Nb2MoCo [P4/mmm] by PBEsol+DMFT => Sommerfeld coefficient γ 14.452 mJ/(mol K²)
orthorhombic Ag3 Al2 Cu1 Ni2 [Pmm2] by PBEsol+DMFT => Sommerfeld coefficient γ 11.416 mJ/(mol K²)
tetragonal Al3 Co2 Ta1 [P4/mmm] by PBEsol+DMFT => Sommerfeld coefficient γ 9.792 mJ/(mol K²)
monoclinic C4 Fe1 La3 [C2/m] by r2SCAN => energy above hull (E_hull) 38 meV/atom, atomisation energy per atom 6.10 eV/atom, total DOS at the Fermi energy 0.31 per eV per atom, Sommerfeld constant without mass enhancement 5.84 mJ/(mol K²), density 6.25 g cm⁻³
trigonal Rh3 Sc2 Sn1 [P3̄m1] by r2SCAN => energy above hull (E_hull) 15 meV/atom, atomisation energy per atom 5.58 eV/atom, total DOS at the Fermi energy 0.72 per eV per atom, Sommerfeld constant without mass enhancement 10.14 mJ/(mol K²), density 8.71 g cm⁻³, spin-orbit-corrected formation energy per atom -0.967 eV/atom
CoRhAs2 [P-3m1] by PBEsol+DMFT => Sommerfeld coefficient γ 7.280 mJ/(mol K²)
cubic Ga3 N4 Ti1 [Pm3̄m] by PET-OMAD-S (machine-learned potential) => αV/3 (300 K) 12.68 10⁻⁶/K, Grüneisen coefficient at a temperature of 300 K 2.674, heat capacity Cp at 300 K 163.28 J/(mol K), entropy (298.15 K) 149.44 J/(mol K)
1T-TiTe2 [P-3m1] by PBEsol+DMFT => Sommerfeld coefficient γ 3.816 mJ/(mol K²)
ThZrBi [I4/mmm] by r2SCAN+rVV10, harmonic => r2SCAN first phonon gap ω_top/ω_bottom (no gap = 1) 1, r2SCAN zero-point vibrational energy 20.6 meV/atom, r2SCAN vibrational entropy at 298 K 129.3 J/(mol K)
Th3N4 [R-3m] by r2SCAN => CV at 50 K 39.9 J/(mol K), CV at 100 K 79.1 J/(mol K), CV at 200 K 125.3 J/(mol K), CV at 298 K 147.0 J/(mol K), CV at 600 K 166.6 J/(mol K), CV at 1000 K 171.5 J/(mol K); vs observed: heat capacity = 37.1 cal/(mol K) (293 K)
tetragonal Al1 Mo2 W1 [P4₂/mmc] by r2SCAN => energy above hull (E_hull) 10 meV/atom, atomisation energy per atom 5.90 eV/atom, total DOS at the Fermi energy 0.43 per eV per atom, Sommerfeld constant without mass enhancement 4.00 mJ/(mol K²), density 10.99 g cm⁻³, spin-orbit-corrected formation energy per atom -0.188 eV/atom
orthorhombic Ca1 S3 Sr2 [Immm] by r2SCAN+rVV10 => CV at 50 K 35.4 J/(mol K), CV at 100 K 90.6 J/(mol K), CV at 200 K 130.2 J/(mol K), CV at 298 K 140.4 J/(mol K), CV at 600 K 147.0 J/(mol K), CV at 1000 K 148.8 J/(mol K)
rhombohedral Ru3 Sn2 Ta2 [R3m] by r2SCAN => CV at 50 K 43.4 J/(mol K), CV at 100 K 109.9 J/(mol K), CV at 200 K 153.3 J/(mol K), CV at 298 K 164.5 J/(mol K), CV at 600 K 172.2 J/(mol K), CV at 1000 K 173.6 J/(mol K)
orthorhombic Co1 Cu1 Hf1 Ni1 [Pmmm] by r2SCAN => energy above hull (E_hull) 117 meV/atom, atomisation energy per atom 5.12 eV/atom, total DOS at the Fermi energy 0.15 per eV per atom, Sommerfeld constant without mass enhancement 1.44 mJ/(mol K²), density 11.66 g cm⁻³, spin-orbit-corrected formation energy per atom -0.221 eV/atom
tetragonal Ir4 La2 Sc1 Si3 [P4̄m2] by r2SCAN => energy above hull (E_hull) 38 meV/atom, atomisation energy per atom 6.53 eV/atom, total DOS at the Fermi energy 0.47 per eV per atom, Sommerfeld constant without mass enhancement 11.1 mJ/(mol K²), density 10.61 g cm⁻³, spin-orbit-corrected formation energy per atom -1.081 eV/atom
(101̄0) hexagonal Cr1 Fe3 Nb2 surface [P6₃/mmc], 8.3 Å film by PBEsol+DMFT => Sommerfeld coefficient γ 45.480 mJ/(mol K²)
monoclinic C3 O2 Ti6 [C2/m] by PBEsol+DMFT => Sommerfeld coefficient γ 10.19 mJ/(mol K²)
KAuSn3 [I4mm] by r2SCAN => energy above hull (E_hull) 0.0 meV/atom, atomisation energy per atom 3.08 eV/atom, total DOS at the Fermi energy 0.40 per eV per atom, Sommerfeld constant without mass enhancement 4.70 mJ/(mol K²), density 6.94 g cm⁻³, spin-orbit-corrected formation energy per atom -0.273 eV/atom
monoclinic In2 O5 W2 [P2₁/c] by PET-MAD, harmonic, on a structure that the potential relaxed and DFT didn't => MLIP ratio of the top to the bottom of the first phonon gap (1 if gapless) 1.08, zero-point energy from a machine-learned potential 58.9 meV/atom, vibrational entropy at 298 K by a learned potential 208.8 J/(mol K)
rhombohedral Ga1 La2 Ni1 [R3m] by PBEsol+DMFT => Sommerfeld coefficient γ 13.228 mJ/(mol K²)
tetragonal C1 Ga1 Sc2 Ti1 [P4/mmm] by PBEsol+DMFT => Sommerfeld coefficient γ 6.540 mJ/(mol K²)
hexagonal Nb3 S4 [P6₃/m] by r2SCAN => energy above hull (E_hull) 0.0 meV/atom, atomisation energy per atom 5.75 eV/atom, total DOS at the Fermi energy 0.48 per eV per atom, Sommerfeld constant without mass enhancement 7.91 mJ/(mol K²), density 4.95 g cm⁻³; vs observed: Sommerfeld coefficient = 13.58 mJ/(mol K²)
tetragonal Nb8 Re1 [I4/mmm], at 8 GPa by PBEsol+DMFT => Sommerfeld coefficient γ 25.416 mJ/(mol K²)
Mn4GaC2 [Cmcm] by r2SCAN => energy above hull (E_hull) 51 meV/atom, atomisation energy per atom 4.51 eV/atom, total DOS at the Fermi energy 0.38 per eV per atom, Sommerfeld constant without mass enhancement 6.30 mJ/(mol K²), density 6.82 g cm⁻³
cubic Bi1 La1 Pd4 [F4̄3m] by r2SCAN => energy above hull (E_hull) 104 meV/atom, atomisation energy per atom 4.33 eV/atom, total DOS at the Fermi energy 1.22 per eV per atom, Sommerfeld constant without mass enhancement 17.28 mJ/(mol K²), density 10.97 g cm⁻³, spin-orbit-corrected formation energy per atom -0.552 eV/atom
tetragonal N2 Sr1 [I4/mmm] by PET-OMAD-S (machine-learned potential) => lowest zone-centre optic mode frequency (negative when imaginary) 246.0 cm-1, αV/3 (300 K) 14.06 10⁻⁶/K, CTE perpendicular to c at 300 K 19.25 10⁻⁶/K, linear thermal expansion coefficient parallel to the c axis at 300 K 3.686 10⁻⁶/K, Grüneisen coefficient at a temperature of 300 K 1.374, heat capacity Cp at 300 K 61.38 J/(mol K)
HfTiCr4 [F-43m] by r2SCAN => energy above hull (E_hull) 100 meV/atom, atomisation energy per atom 4.07 eV/atom, total DOS at the Fermi energy 0.49 per eV per atom, Sommerfeld constant without mass enhancement 6.96 mJ/(mol K²), density 8.62 g cm⁻³, spin-orbit-corrected formation energy per atom 0.092 eV/atom
kukharenkoite-(Ce) (Ba₂Ce(CO₃)₃F) by r2SCAN+U => lattice vibrational entropy at 50 K 30 J/(mol K), lattice vibrational entropy at 100 K 107 J/(mol K), lattice vibrational entropy at 200 K 242 J/(mol K), lattice vibrational entropy at 298 K 339 J/(mol K), lattice vibrational entropy at 600 K 552 J/(mol K), lattice vibrational entropy at 1000 K 734 J/(mol K)
tetragonal Fe1 La1 Na1 O4 [I4mm] by r2SCAN+U => energy above hull (E_hull) 52 meV/atom, total DOS at the Fermi energy 0.10 per eV per atom, Sommerfeld constant without mass enhancement 1.54 mJ/(mol K²), density 5.34 g cm⁻³
orthorhombic Ge1 La1 Si1 [Immm] by r2SCAN => energy above hull (E_hull) 53 meV/atom, atomisation energy per atom 4.84 eV/atom, total DOS at the Fermi energy 0.47 per eV per atom, Sommerfeld constant without mass enhancement 3.30 mJ/(mol K²), density 5.74 g cm⁻³
monoclinic ordered CoGe₀.₅Si₀.₅ [P2₁] by r2SCAN => energy above hull (E_hull) 70 meV/atom, atomisation energy per atom 4.72 eV/atom, total DOS at the Fermi energy 0.19 per eV per atom, Sommerfeld constant without mass enhancement 0.88 mJ/(mol K²), density 8.06 g cm⁻³
glassy Ge₀.₃₄Sb₀.₁₂Te₀.₅₄ by r2SCAN+rVV10 (remark: a learned potential made the glass) => S_vib(300 K) 5.68 k_B per atom, zero-point energy (ZPE) 19.6 meV/atom